Computed values

Formula	Symmetry	Method	Formation energy relative to the convex hull [meV per atom]	Energy of cohesion [eV atom⁻¹]	DOS at the Fermi level [per eV per atom]	γ_bare [mJ/(mol K²)]	Calculated density [g/cm³]	Heat of formation with spin-orbit effects included [eV atom⁻¹]
Na3PaPu2Se6	C2/m	r2SCAN+rVV10	2	4.52	0.70	19.9	6.60	-1.674